Computed values

Crystal, Space group, Method, Remark, Result
Ti4CuH5, I-4m2, r²SCAN, -, unit cell volume 182.8 Å³; number of atoms in the cell 20; volume per atom 9.140 Å³
BaPbTi2O6, I4mm, PBE+U, -, unit cell volume (Z = 2) 278.8 Å³; volume per atom 13.94 Å³
RaEuFe2O5, I4/mmm, r2SCAN+U, -, unit cell volume 485.3 Å³; number of formula units Z 4; volume per atom 13.48 Å³
Sc3Pd2Zn3, P-62m, r²SCAN, -, unit cell volume (Z = 1) 143.8 Å³
Sr6ScAl(BO3)6, R-3, r²SCAN, -, "unit cell volume (hexagonal axes, 96 atoms) 1130 Å³; volume per atom 11.77 Å³"
Gd3YHf3O11, P1, r²SCAN, -, unit cell volume (18 atoms) 251.5 Å³
AgAlTe2, P-4m2, r²SCAN, -, unit cell volume 122.8 Å³; number of atoms in the cell 4; volume per atom 30.71 Å³
ZrPdBi, F-43m, r2SCAN+rVV10, -, unit cell volume 272.2 Å³; number of atoms in the cell 12
YNb, P-6m2, GGA-PBE, -, unit cell volume (Z = 1) 47.14 Å³; volume per atom 23.57 Å³
AuCuSnBi, P3m1, r²SCAN, -, unit cell volume (4 atoms) 88.80 Å³
FeMo2Ni2, C2/m, GGA-PBE, not the ground state, unit cell volume 128.2 Å³; number of atoms in the cell 10
Mn8TaSi7N16, I-4, r²SCAN, -, unit cell volume 691.8 Å³; number of formula units Z 2; volume per atom 10.81 Å³
L12 PtAu3, -, GGA-PBE, -, unit cell volume 70.06 Å³; number of atoms in the cell 4
Au9Zn2, C2/m, MACE-MPA-0 (machine-learned potential), -, unit cell volume (Z = 2) 385.5 Å³
WC-type NbN, P-6m2, rSCAN, -, unit cell volume 21.52 Å³; number of atoms in the cell 2; volume per atom 10.76 Å³
pyrochlore La2Zr2O7, -, MS0, -, unit cell volume (88 atoms) 1262 Å³